DFT results

| compound | symmetry | method | result |
|---|---|---|---|
| LaNi4Al | Cmmm | DFT (r2SCAN) | C11 201 GPa; C12 88.7 GPa; C13 99.4 GPa; C22 213 GPa; C23 90.9 GPa; C33 245 GPa |
| Hf3NbC4 | R-3m | DFT (r2SCAN) | C11 533 GPa; C12 123 GPa; C13 132 GPa; C33 524 GPa; C44 213 GPa; C14 -13.3 GPa |
| Er2Zn(SO4)2(TeO3)2 | P-1, no. 2 | DFT (r2SCAN) | C45 4.3 GPa; C46 -3.0 GPa; C56 7.3 GPa |
| ScZr2Co2 | P4/mbm, no. 127 | DFT (r2SCAN) | C11 133 GPa; C12 116 GPa; C13 78.1 GPa; C33 157 GPa; C44 35.1 GPa; C66 29.3 GPa |
| Ca2AgSn3 | Cm, no. 8 | DFT (r2SCAN) | C44 15.5 GPa; C55 18.4 GPa; C66 12.8 GPa; C15 -0.6 GPa; C25 15.7 GPa; C35 -1.3 GPa |
| Ba7Ag(BO3)6 | P-1, no. 2 | DFT (r2SCAN) | C24 7.7 GPa; C25 5.1 GPa; C26 10.0 GPa; C34 11.9 GPa; C35 7.6 GPa; C36 -0.7 GPa |
| Ca2AgGa6 | C2/m, no. 12 | DFT (r2SCAN) | C11 97.1 GPa; C12 29.6 GPa; C13 46.6 GPa; C22 101 GPa; C23 50.8 GPa; C33 96.6 GPa |
| KH2PO4 (KDP) | P-1, no. 2 | DFT (r2SCAN) | C45 -0.8 GPa; C46 -1.2 GPa; C56 -0.1 GPa |
| CaCd2Sb2 | P-3m1, no. 164 | r²SCAN+rVV10 | C11 88.7 GPa; C12 33.7 GPa; C13 25.6 GPa; C33 75.4 GPa; C44 17.8 GPa; C14 1.4 GPa |
| ScPt9Sn2 | P4/mmm, no. 123 | DFT (r2SCAN) | C11 301 GPa; C12 182 GPa; C13 180 GPa; C33 297 GPa; C44 85.5 GPa; C66 94.8 GPa |
| HfZr5C5 | C2/m, no. 12 | DFT (r2SCAN) | C46 0.8 GPa |
| AsP | C2/m, no. 12 | r²SCAN+rVV10 | C46 -23.0 GPa |
| C5H11N2O5P | P-1 | r²SCAN+rVV10 | C44 8.8 GPa; C55 6.5 GPa; C66 10.4 GPa; C14 0.6 GPa; C15 -0.7 GPa; C16 -3.8 GPa |
| AgF3 | Pnma | DFT (r2SCAN) | C11 39.1 GPa; C12 3.6 GPa; C13 13.7 GPa; C22 64.5 GPa; C23 -12.1 GPa; C33 27.1 GPa |
| InSb2S4Cl | C2/m, no. 12 | r²SCAN+rVV10 | C46 14.7 GPa |
| Zr4TiCu | P4/mmm, no. 123 | DFT (r2SCAN) | C11 156 GPa; C12 53.9 GPa; C13 89.0 GPa; C33 106 GPa; C44 56.6 GPa; C66 27.8 GPa |
| CoMn2V3(PO4)6 | P1, no. 1 | r²SCAN+U | C24 -4.1 GPa; C25 4.2 GPa; C26 -12.7 GPa; C34 -6.3 GPa; C35 -11.2 GPa; C36 2.0 GPa |
| Gd7O12 | R-3 | DFT (r2SCAN) | C11 199 GPa; C12 122 GPa; C13 94.9 GPa; C33 221 GPa; C44 29.9 GPa; C14 1.8 GPa |
| (H3O)2KAlF6 | Pa-3 | DFT (r2SCAN) | C11 58.7 GPa; C12 23.4 GPa; C44 16.0 GPa |
| BaCu2Sb2 | P4/nmm, no. 129 | DFT (r2SCAN) | C11 91.8 GPa; C12 50.5 GPa; C13 47.2 GPa; C33 96.9 GPa; C44 32.5 GPa; C66 30.2 GPa |
| K2Sc2NpSe6 | C2/m | r²SCAN+rVV10 | C11 79.2 GPa; C12 24.0 GPa; C13 16.8 GPa; C22 81.2 GPa; C23 18.5 GPa; C33 49.9 GPa |
| Sr3In2P4 | C2/c, no. 15 | r²SCAN+rVV10 | C11 98.1 GPa; C12 24.9 GPa; C13 38.2 GPa; C22 120 GPa; C23 29.1 GPa; C33 71.1 GPa |
| TmMoO4Br | P-1 | DFT (r2SCAN) | C24 4.5 GPa; C25 -2.8 GPa; C26 2.3 GPa; C34 3.7 GPa; C35 3.5 GPa; C36 1.4 GPa |
| Ti5S8 | Pm | r²SCAN+rVV10 | C46 -1.1 GPa |
| Sr2MgBiSb | Cmc2_1, no. 36 | r²SCAN+rVV10 and r²SCAN | C11 78.1 GPa; C12 25.4 GPa; C13 24.1 GPa; C22 57.7 GPa; C23 21.9 GPa; C33 38.1 GPa |
| C13H15CuN3O5 | Pc, no. 7 | r²SCAN+rVV10 | C46 0.3 GPa |
| BaAg2NiF6 | P2_1/c, no. 14 | r²SCAN+U | C46 7.0 GPa |
| ZnB3O4(OH)3 | P21/c | DFT (r2SCAN) | C46 -5.7 GPa |
| Y4Zn2In5 | P2/m, no. 10 | DFT (r2SCAN) | C44 54.1 GPa; C55 28.1 GPa; C66 59.3 GPa; C15 -7.7 GPa; C25 -0.1 GPa; C35 5.3 GPa |
| NaSrRhH6 | F-43m, no. 216 | DFT (r2SCAN) | C11 75.3 GPa; C12 22.1 GPa; C44 24.4 GPa |
| Nd3Zn11 | Immm, no. 71 | DFT (r2SCAN) | C11 155 GPa; C12 59.8 GPa; C13 27.3 GPa; C22 109 GPa; C23 63.4 GPa; C33 136 GPa |
| Sc3Se4 | Cmmm | DFT (r2SCAN) | C11 108 GPa; C12 25.5 GPa; C13 47.8 GPa; C22 163 GPa; C23 22.8 GPa; C33 131 GPa |